Calculations on the (110) surface of Bi2MnCrO6 (P1) (ending in O over O and O, from the bulk band edges) with r²SCAN+U yield a surface electron affinity of 3.8 eV.